crystal, symmetry, system, method, remark, result
L12 YTl3, -, "(111) slab, 8.1 Å film", DFT-HSE06, doubtful, average DOS within approximately ±0.2 eV of the Fermi level 0.490 states/eV per atom
In2O, -, "sheet, two layers, parallel, In over a deeper In", rev-vdW-DF2, doubtful, adhesion energy between the two layers 0.309 J/m^2
Ta3Sn on F-terminated diamond(111), -, -, DFT-r2SCAN, -, interface energy E_int -3.93 J/m^2
Mg2Pt2Zn, Immm, -, DFT-r2SCAN, -, formation energy from the elements -0.8 eV atom⁻¹
rhombohedral NiPt3B, R-3m, -, DFT-r2SCAN, -, Vzz at the Ni nucleus -6.63 ×10²¹ V/m²; Ni-site field-gradient asymmetry parameter 0.08; magnitude of e²qQ/h at the Ni site 26.0 MHz; maximum nickel nuclear quadrupole resonance (NQR) frequency 13.0 MHz; B-site field-gradient asymmetry parameter 0.05
trigonal RuCu2Al3, P-3m1, -, DFT-PBEsol, -, wavenumber of the lowest-lying optical phonon at the Brillouin zone centre (negative if imaginary) 120.7 cm⁻¹
orthorhombic CaIrSi, Pnma, -, DFT-r2SCAN, -, volume per atom 18 Å^3/atom
orthorhombic Pd8PtSb2, Immm, -, DFT-r2SCAN, -, stiffness matrix element C44 75.5 GPa; stiffness matrix element C55 43.8 GPa; stiffness matrix element C66 51.0 GPa
rhombohedral CoPtO2, R-3m, -, DFT-r2SCAN, -, ħω_p 4.8 eV; rms electron speed at EF 1.05 ×10⁶ m/s; DOS at EF summed over both spin channels 0.08 per eV per atom; EPC constant λ 0.07; transport electron-phonon coupling constant 0.08; phonon energy at which the cumulative transport electron-phonon coupling reaches half its total 15 meV
K2La2PaS6, C2/m, -, r2SCAN+rVV10, -, magnitude of e²qQ/h at the La site 39.8 MHz; maximum lanthanum nuclear quadrupole resonance (NQR) frequency 8.53 MHz
Pd2CuGe, Cmcm, -, DFT-r2SCAN, -, L* (CIELAB colour) 78; a* -1; CIELAB b* 5; C* (CIELAB color) 5
Li2CoFeO4, C2/c, -, r2SCAN+U, -, mean Bader atomic volume of lithium 3.0 Å^3; mean Bader atomic volume of cobalt 7.6 Å^3; mean Bader atomic volume of iron 7.4 Å^3; mean Bader atomic volume of oxygen 12.8 Å^3